BaRbAsI6 in No. 149 / r²SCAN+rVV10 / Bader volume averaged over Rb sites 30.9 Å³ / Bader volume averaged over Ba sites 30.0 Å³ / Bader volume averaged over As sites 18.5 Å³ / Bader volume averaged over I sites 55.0 Å³
ordered Hf0.75Ti0.25V2 in No. 8 / r²SCAN / saturation magnetization 0.24 T / electron spin polarisation at εF -11 %
CaF2 in Fm-3m, temperature: 300 / Boltzmann equation in PET-MAD, on a structure that the potential relaxed and DFT didn't / Tr(κL)/3 at 300 K (BTE, ML interatomic potential) 8.97 W/m·K / largest eigenvalue of the κl tensor at 300 K (MLIP + BTE) 8.97 W/m·K / lowest principal lattice thermal conductivity (LTC) at 300 K from a phonon BTE calculation with a machine learning potential (MLP) 8.97 W/m·K / ratio of maximum to minimum directional lattice thermal conductivity at 300 K from the Boltzmann transport equation with a machine learning interatomic potential 1.00 / isotopically pure mean κL at 300 K (MLIP, BTE) 9.01 W/m·K / mean frequency-normalised phonon linewidth at 300 K from MLIP-based Boltzmann transport 3.28 %; vs observed: thermal conductivity = 9.7 W/(m K) (fluorite, 300 K)
AmRb5O4 in No. 59 / r²SCAN+rVV10 shifted to the HSE06 gap / refractive index n along [100] at λ = 589 nm 1.93 / refractive index nb at 589 nm 1.98 / n (E ∥ c, λ = 589 nm) 1.95
Ta3W2Pd in P4/mmm / r²SCAN / maximum ρλ over the transport axes 11.7 ×10⁻¹⁶ Ω m²
In4CuSc5 in No. 123 / r²SCAN / total magnetic moment per atom 0.05 Bohr magnetons per atom
BeCd3Te4 in No. 121 / r²SCAN+rVV10 / G 18.0 GPa / E 47.9 GPa / Poisson ratio 0.33 / ρ 5.73 g/cm³ / bulk modulus (K) 46.6 GPa / universal anisotropic index 0.72
Hf4Sn2CN in P-3m1 / r²SCAN / CIELAB lightness 75 / CIE 1976 a* coordinate 1 / CIELAB b* -3 / metric chroma C*ab 3
high-temperature germanium diselenide, hydrogen at an interstitial site / HSE (remark: further charges may be stable) / ε(+/-) − Ev 1.69 eV / Ec − ε(+/-) 0.83 eV
B20 AlPt in No. 198, neutral aluminum vacancy, Al-rich / r²SCAN / formation energy before relaxation 3.42 eV / change in total magnetic moment 0.0 μB
ferroelectric lithium niobate in No. 161 / G0W0+BSE / binding energy Eb of the lowest-energy direct exciton 0.629 eV / energy of the lowest optically active exciton 4.649 eV / RI at 589 nm (incl. excitons) 2.368; vs observed: refractive index = 2.27 (at 700 nm, uniaxial)
PaRbBr5 in No. 15 / r²SCAN+rVV10 / NN Pa–Br separation 2.73 Å / NN Rb–Br separation 3.41 Å
IrLa8Se4S3 in No. 166 / r²SCAN+rVV10 / wavelength of the dip in R(λ) 560 nm / dip reflectivity R_dip 14 %
AlPtHo in No. 62 / r²SCAN / G 41 GPa / E 111 GPa
Ti3SeCl7 in P3, at 300 K / r²SCAN+U+rVV10 / lattice thermal conductivity κL 3.0 W/m·K / lattice thermal conductivity without isotope scattering 3.0 W/m·K / lattice contribution to the thermal conductivity with 100 nm grains 2.2 W/m·K / lattice thermal diffusivity αL 1.8 mm²/s / constant-volume volumetric heat capacity ρc_v 1.61 MJ/(m³ K) / anharmonic phonon line width in % of frequency (heat-capacity-weighted average) 1.8
In2Ba3 in No. 96 / r²SCAN / total magnetic moment per atom 0.10 Bohr magnetons per atom
Cs2AlRe(CN)6 in Fm-3m / r²SCAN+rVV10 / ρ 3.85 g/cm³ / signed distance to the hull of all other phases (positive above) -34 meV atom⁻¹ / crystal binding energy relative to isolated atoms 5.98 eV atom⁻¹
Cu2Ca3O4Br2 in No. 139, neutral calcium interstitial, 33-atom cell, from the pure elements / r²SCAN+D3(BJ) / formation energy -0.26 eV
amorphous ZrO2, Br on O's site, mean over sites / HSE (remark: this method missed its lab check; a learned potential made the glass; only 2 of 6 sites gave a value) / Et − EV, vertical transition -1 → 0 3.87 eV / vertical transition level (-1 → 0), depth below the conduction band minimum 1.38 eV
Zn5Au4Cu2 in No. 10 / r²SCAN (remark: metallic, and in good metals electrons carry most of the heat) / bulk-to-shear modulus ratio 3.39 / compressional wave velocity 3.78 km/s / transverse acoustic velocity 1.74 km/s / average sound velocity 1.96 km/s / Debye temperature (ΘD) 235 K / κL,min 0.66 W/m·K
Au5PtPd4 in No. 2 / r²SCAN / ΔEf -0.07 eV atom⁻¹
I4/mmm K2HgO2(001) on C2221 Y3TaO7(010) / r²SCAN+rVV10 / work of separation W_sep 0.721 J/m2 / shortest interatomic distance across the interface 2.19 Å / interfacial dipole -3.19 eV
In3BP3Sb in No. 156 / PET-OMAD-S (machine-learned potential) / stiffness matrix element C44 24.03 GPa / Poisson's ratio νH in the Hill approximation 0.379 / empirically predicted hardness HV 2.443 GPa / aggregate compressional wave velocity VP 4.069 km/s / aggregate shear-wave velocity VS 1.797 km/s / Debye temperature from elastic wave velocities 210.5 K
AuIr2Y4 in No. 166 / r²SCAN / Y 4d electron count per atom (filled states) 2.1 / yttrium 4d band centre (filled states only, Fermi level at zero) -2.42 eV / Ir 5d electron count per atom (filled states) 8.1 / iridium 5d band centre (filled states only, Fermi level at zero) -2.61 eV / Au 5d electron count per atom (filled states) 9.5 / gold 5d band centre (filled states only, Fermi level at zero) -5.42 eV
PaHg2AgI6 in No. 164 / r²SCAN+rVV10 / Bader volume averaged over Ag sites 19.6 Å³ / Bader volume averaged over Hg sites 44.9 Å³ / Bader volume averaged over Pa sites 20.4 Å³ / Bader volume averaged over I sites 45.2 Å³
Ti3BrCl7 in No. 1 / r²SCAN+U+rVV10 / electron DOS effective mass 21 m_e / CB effective density of states at 300 K 2.4e+21 cm⁻³ / energy distance to the next-lowest conduction band with the same spin orientation 0.04 eV / valence-band hole effective mass 24 m_e / hole eff. mass (in-plane) 16 m_e / density of states effective mass of holes 15 m_e
ScAu8 in I4/mmm / r²SCAN / scandium electric field gradient (Vzz) -1.06 ×10²¹ V/m² / quadrupole asymmetry parameter for scandium 0.00 / abs(CQ) for Sc 5.62 MHz / frequency of the uppermost Sc NQR line 1.21 MHz
Cu6MgSc5 in No. 71 / r²SCAN (remark: metallic, and in good metals electrons carry most of the heat) / bulk-to-shear modulus ratio 2.18 / compressional wave velocity 5.26 km/s / transverse acoustic velocity 2.80 km/s / average sound velocity 3.13 km/s / Debye temperature (ΘD) 365 K / κL,min 0.92 W/m·K
C2H10Li2N2O8S2 in No. 15 / r²SCAN+rVV10 / phonon free energy Fph(50 K) 193 meV atom⁻¹ / phonon free energy Fph(100 K) 192 meV atom⁻¹ / phonon free energy Fph(200 K) 187 meV atom⁻¹ / phonon free energy Fph(298 K) 177 meV atom⁻¹ / phonon free energy Fph(600 K) 127 meV atom⁻¹ / phonon free energy Fph(1000 K) 21 meV atom⁻¹
Pt9Y2Ba in No. 166 / r²SCAN / C11 259 GPa / C12 131 GPa / C13 118 GPa / C33 286 GPa / C44 51.2 GPa / C14 19.3 GPa
GaLa3 in No. 221, (221) slab / r²SCAN / γ_surf 0.79 J/m2
NbS2/1L Sb2Te3 junction / r²SCAN+rVV10 with HSE06 band edges (remark: this method failed a lab check: a barrier's change between two contacts, against spectra) / electron Schottky barrier 0.572 eV / hole Schottky barrier 0.162 eV